Crystal & Space group & expt. & Method & Result \\
\hline
NbIr & P4/mmm & Young's modulus 268 GPa (L1_0) & rVV10 & polycrystalline shear modulus G 103 GPa; effective isotropic Young modulus Y 271 GPa; isotropic transverse contraction ratio 0.319; elastic constant C11 416 GPa; elastic constant C12 131 GPa; elastic constant C13 183 GPa \\
ZnInPS & R3m & - & r²SCAN shifted to the HSE06 gap & ordinary index no at 589 nm (E ⊥ c) 2.86; c-axis refractive index at 589 nm 2.91 \\